Na₂BeSiO₄ (P2₁/c), magnesium-on-sodium substitution, at (0.0, 0.21, 0.11) on a 4e lattice site by r2SCAN with HSE06 band edges (remark: further charges may be stable) → unpaired electrons (charge +1) 0.00, unpaired electrons (charge 0) 1
Sc₃Zr₃MnBi₂ (P6̄2m) by r2SCAN meta-GGA → states at the Fermi level per eV per atom of its element (Sc 3d) 1.10, states at the Fermi level per eV per atom of its element (Zr 4d) 1.18, states at the Fermi level per eV per atom of its element (Mn 3d) 0.41, states at the Fermi level per eV per atom of its element (Bi 6s) 0.008, states at the Fermi level per eV per atom of its element (Bi 6p) 0.18
Sr2HfBiO6 (R3) by DFT (PBEsol) → volume 14.6 Å³ per atom
AgNi₂TeO₆ (P1) by r2SCAN+U → magnetisation 0.10 T